Computed values

With HSE06 + SOC, we obtain for electrons in CsLuW2O8 (P2/c) (remark: The electrons are so heavy that they may hop rather than move in bands, which the calculation assumes) a highest power factor over relaxation time (300 K) of 7.9 ×10¹⁰ W/(m K² s), a highest power factor over relaxation time (600 K) of 11 ×10¹⁰ W/(m K² s) and a highest power factor over relaxation time (900 K) of 10 ×10¹⁰ W/(m K² s). With r2SCAN + SOC, we obtain for holes in In2TeSe2 (I41md) a highest power factor over relaxation time (with a coefficient of at least 100 microvolt per K, 300 K) of 2.6 ×10¹⁰ W/(m K² s). With HSE06 + SOC, we obtain for hole-type charge carriers in scheelite HfGeO₄ a highest power factor over relaxation time (300 K) of 25 ×10¹⁰ W/(m K² s), a highest power factor over relaxation time (600 K) of 42 ×10¹⁰ W/(m K² s) and a highest power factor over relaxation time (900 K) of 47 ×10¹⁰ W/(m K² s). Calculations on hole-type charge carriers in rhabdophane-type LaPO₄ with r2SCAN + SOC (remark: The holes are so heavy that they may hop rather than move in bands, which the calculation assumes) yield a highest power factor over relaxation time (300 K) of 8.2 ×10¹⁰ W/(m K² s), a highest power factor over relaxation time (600 K) of 9.9 ×10¹⁰ W/(m K² s) and a highest power factor over relaxation time (900 K) of 11 ×10¹⁰ W/(m K² s). With r2SCAN + SOC, we obtain for holes in La2GaN3 (C2/c) a highest power factor over relaxation time (300 K) of 12 ×10¹⁰ W/(m K² s), a highest power factor over relaxation time (600 K) of 24 ×10¹⁰ W/(m K² s) and a highest power factor over relaxation time (900 K) of 30 ×10¹⁰ W/(m K² s). With r2SCAN + SOC, we obtain for holes in KAg2SbS4 (I-42m) (remark: The undoped crystal's own electrons and holes change the coefficient by 10 μV/K or more up to 10¹⁹ per cm³ at 900 K, and the second set's often at heavier doping and lower temperature too. Those values hang on the gap, and on giving electrons and holes the same relaxation time. r2SCAN usually makes a gap too narrow. HSE06 gives these bands a gap of 1.28 eV) a highest power factor over relaxation time (with a coefficient of at least 100 microvolt per K, 300 K) of 3.2 ×10¹⁰ W/(m K² s) and a highest power factor over relaxation time (with a coefficient of at least 100 microvolt per K, 600 K) of 12 ×10¹⁰ W/(m K² s). With r2SCAN + SOC, we obtain for hole-type charge carriers in NaMgF₃ (sodium magnesium fluoride) (Cmcm, #63) (remark: The holes are so heavy that they may hop rather than move in bands, which the calculation assumes) a highest power factor over relaxation time (300 K) of 27 ×10¹⁰ W/(m K² s), a highest power factor over relaxation time (600 K) of 33 ×10¹⁰ W/(m K² s) and a highest power factor over relaxation time (900 K) of 32 ×10¹⁰ W/(m K² s). Calculations on electrons in CH4LiO3P (P21/c) with HSE06 + SOC yield a highest power factor over relaxation time (300 K) of 3.2 ×10¹⁰ W/(m K² s), a highest power factor over relaxation time (600 K) of 8.8 ×10¹⁰ W/(m K² s) and a highest power factor over relaxation time (900 K) of 15 ×10¹⁰ W/(m K² s). With r2SCAN + SOC, we obtain for hole-type charge carriers in BaPtO₂ (barium platinum oxide) (Cmcm, #63) (remark: The undoped crystal's own electrons and holes change the coefficient by 10 μV/K or more up to 10¹⁸ per cm³ at 900 K, and the second set's often at heavier doping and lower temperature too. Those values hang on the gap, and on giving electrons and holes the same relaxation time. r2SCAN usually makes a gap too narrow. HSE06 gives these bands a gap of 1.85 eV) a highest power factor over relaxation time (300 K) of 43 ×10¹⁰ W/(m K² s), a highest power factor over relaxation time (600 K) of 59 ×10¹⁰ W/(m K² s) and a highest power factor over relaxation time (900 K) of 68 ×10¹⁰ W/(m K² s). With HSE06 + SOC, we obtain for conduction-band electrons in Mg₂Sn₃O₈ (magnesium tin oxide) (P6₃mc, #186) a highest power factor over relaxation time (300 K) of 2.3 ×10¹⁰ W/(m K² s), a highest power factor over relaxation time (600 K) of 6.4 ×10¹⁰ W/(m K² s) and a highest power factor over relaxation time (900 K) of 12 ×10¹⁰ W/(m K² s). With r2SCAN + SOC, we obtain for conduction-band electrons in Th₃P₄ (thorium phosphide) (I-43d, #220) (remark: The undoped crystal's own electrons and holes change the coefficient by 10 μV/K or more up to 10¹⁹ per cm³ at 600 K and up to 10¹⁹ at 900 K, and the second set's often at heavier doping and lower temperature too. Those values hang on the gap, and on giving electrons and holes the same relaxation time. r2SCAN usually makes a gap too narrow. HSE06 gives these bands a gap of 0.55 eV) a highest power factor over relaxation time (300 K) of 4.5 ×10¹⁰ W/(m K² s), a highest power factor over relaxation time (600 K) of 12 ×10¹⁰ W/(m K² s) and a highest power factor over relaxation time (900 K) of 29 ×10¹⁰ W/(m K² s). Calculations on conduction-band electrons in Y₃BiO₆ (yttrium bismuth oxide) (R-3, #148) with r2SCAN + SOC (remark: The electrons are so heavy that they may hop rather than move in bands, which the calculation assumes) yield a highest power factor over relaxation time (300 K) of 5.9 ×10¹⁰ W/(m K² s), a highest power factor over relaxation time (600 K) of 4.1 ×10¹⁰ W/(m K² s) and a highest power factor over relaxation time (900 K) of 3.0 ×10¹⁰ W/(m K² s). Calculations on hole-type charge carriers in SrSnF₆ (strontium tin fluoride) (Fm-3m, #225) with r2SCAN + SOC (remark: The holes are so heavy that they may hop rather than move in bands, which the calculation assumes) yield a highest power factor over relaxation time (300 K) of 21 ×10¹⁰ W/(m K² s), a highest power factor over relaxation time (600 K) of 21 ×10¹⁰ W/(m K² s) and a highest power factor over relaxation time (900 K) of 19 ×10¹⁰ W/(m K² s). Calculations on hole-type charge carriers in Sr₂GaNbO₆ (strontium gallium niobium oxide) (I4/m, #87) with r2SCAN + SOC yield a highest power factor over relaxation time (300 K) of 30 ×10¹⁰ W/(m K² s), a highest power factor over relaxation time (600 K) of 60 ×10¹⁰ W/(m K² s) and a highest power factor over relaxation time (900 K) of 75 ×10¹⁰ W/(m K² s). Calculations on conduction-band electrons in NaHgCl₃ (sodium mercury chloride) (Pnma, #62) with HSE06 + SOC yield a highest power factor over relaxation time (300 K) of 3.0 ×10¹⁰ W/(m K² s), a highest power factor over relaxation time (600 K) of 7.8 ×10¹⁰ W/(m K² s) and a highest power factor over relaxation time (900 K) of 13 ×10¹⁰ W/(m K² s). With r2SCAN + SOC, we obtain for electrons in RbCd4As3 (R-3m) (remark: The undoped crystal's own electrons and holes change the coefficient by 10 μV/K or more up to 10¹⁹ per cm³ at 300 K, up to 10¹⁹ at 600 K and up to 10¹⁹ at 900 K, and the second set's often at heavier doping and lower temperature too. Those values hang on the gap, and on giving electrons and holes the same relaxation time. r2SCAN usually makes a gap too narrow) a highest power factor over relaxation time (300 K) of 3.9 ×10¹⁰ W/(m K² s), a highest power factor over relaxation time (600 K) of 12 ×10¹⁰ W/(m K² s) and a highest power factor over relaxation time (900 K) of 31 ×10¹⁰ W/(m K² s). With r2SCAN + SOC, we obtain for hole-type charge carriers in Ca₃MgO₄ (calcium magnesium oxide) (Pmmm, #47) a highest power factor over relaxation time (300 K) of 18 ×10¹⁰ W/(m K² s), a highest power factor over relaxation time (600 K) of 49 ×10¹⁰ W/(m K² s) and a highest power factor over relaxation time (900 K) of 71 ×10¹⁰ W/(m K² s). Calculations on holes in BaSrGe (Pnma) with r2SCAN + SOC (remark: The undoped crystal's own electrons and holes change the coefficient by 10 μV/K or more up to 10¹⁸ per cm³ at 300 K, up to 10¹⁹ at 600 K and up to 10²⁰ at 900 K, and the second set's often at heavier doping and lower temperature too. Those values, of which some even have their sign reversed, hang on the gap, and on giving electrons and holes the same relaxation time. r2SCAN usually makes a gap too narrow. HSE06 gives these bands a gap of 0.36 eV) yield a highest power factor over relaxation time (300 K) of 4.0 ×10¹⁰ W/(m K² s) and a highest power factor over relaxation time (600 K) of 8.9 ×10¹⁰ W/(m K² s). Calculations on conduction-band electrons in ZrTi₂N₄ (zirconium titanium nitride) (Cmcm, #63) with HSE06 + SOC yield a highest power factor over relaxation time (300 K) of 1.9 ×10¹⁰ W/(m K² s), a highest power factor over relaxation time (600 K) of 6.2 ×10¹⁰ W/(m K² s) and a highest power factor over relaxation time (900 K) of 12 ×10¹⁰ W/(m K² s). With HSE06 + SOC, we obtain for conduction-band electrons in chalcopyrite CuAlSe₂ (I-42d, #122) a highest power factor over relaxation time (300 K) of 1.6 ×10¹⁰ W/(m K² s), a highest power factor over relaxation time (600 K) of 5.2 ×10¹⁰ W/(m K² s) and a highest power factor over relaxation time (900 K) of 15 ×10¹⁰ W/(m K² s). With HSE06 + SOC, we obtain for hole-type charge carriers in Ga₃AsSe₃ (Cm, #8) a highest power factor over relaxation time (300 K) of 15 ×10¹⁰ W/(m K² s), a highest power factor over relaxation time (600 K) of 26 ×10¹⁰ W/(m K² s) and a highest power factor over relaxation time (900 K) of 33 ×10¹⁰ W/(m K² s). Calculations on conduction-band electrons in Bi₂WO₄(TeO₃)₂ (C2/c, #15) with HSE06 + SOC yield a highest power factor over relaxation time (300 K) of 8.6 ×10¹⁰ W/(m K² s), a highest power factor over relaxation time (600 K) of 12 ×10¹⁰ W/(m K² s) and a highest power factor over relaxation time (900 K) of 13 ×10¹⁰ W/(m K² s). Calculations on conduction-band electrons in Ba₂S₃ (barium sulfide) (I4₁md, #109) with r2SCAN + SOC yield a highest power factor over relaxation time (300 K) of 46 ×10¹⁰ W/(m K² s), a highest power factor over relaxation time (600 K) of 72 ×10¹⁰ W/(m K² s) and a highest power factor over relaxation time (900 K) of 90 ×10¹⁰ W/(m K² s). Calculations on hole-type charge carriers in SrCd₂P₂ (strontium cadmium phosphide) (P-3m1, #164) with HSE06 + SOC yield a highest power factor over relaxation time (with a coefficient of at least 100 microvolt per K, 300 K) of 9.3 ×10¹⁰ W/(m K² s).